Computed values

## Cu2Ga2Te3S [C2], Ru on Cu's site
the study of a defect (r2SCAN+rVV10, along one configuration coordinate) results
FWHM of the defect emission band at room temperature: 0.25 eV
Huang-Rhys factor of the defect: 17.0

## 24R-SiC, Fe incorporated on the Si sublattice
the study of a defect (r2SCAN, along one configuration coordinate) results
FWHM of the defect emission band at room temperature: 0.39 eV
Huang-Rhys factor of the defect: 3.1

## Ag2CdSiSe3S [Cm], Co on Si's site
the study of a defect (r2SCAN+rVV10, along one configuration coordinate) results
FWHM of the defect emission band at room temperature: 0.17 eV